LaIrPdSb2 (space group P4/nmm) by MACE-MPA-0 (machine-learned potential) -> unit-cell volume (Z = 2) 227.2 Å³
ScSnCl5 (space group Immm) by r²SCAN -> unit-cell volume 426.7 Å³, number of formula units Z 2
La2Ge2VN5 (space group C2) by r²SCAN -> unit-cell volume (Z = 2) 305.8 Å³
Sr4Ir4AlCdSi2 (space group I4mm) by PET-OMat-S (machine-learned potential) -> unit-cell volume (Z = 2) 580.5 Å³
BaGa3Al (space group I4mm) by GGA-PBEsol -> unit-cell volume 220.2 Å³, number of formula units Z 2, volume per atom 22.02 Å³
Ca2C (space group Fm-3m) by r²SCAN -> unit-cell volume (12 atoms) 245.0 Å³, volume per atom 20.41 Å³
Co2TlAs2 (space group I4/mmm) by r²SCAN -> unit-cell volume (10 atoms) 191.4 Å³
ilmenite-type ZnTiO3 by GGA-PBE -> unit-cell volume (hexagonal axes, Z = 6) 320.4 Å³
Sc3Pt4Ga4 (space group Immm) by r²SCAN -> unit-cell volume (22 atoms) 384.8 Å³
Ba2In6BiSb (space group Amm2) by GGA-PBEsol -> unit-cell volume 626.8 Å³, number of atoms in the cell 20, volume per atom 31.34 Å³
Rb3PbHg2F9 (space group P-3m1) by r²SCAN -> unit-cell volume 297.3 Å³, number of formula units Z 1
Rb2FeH4 (space group I4/mmm) by MACE-MPA-0 (machine-learned potential) -> unit-cell volume 293.2 Å³, number of formula units Z 2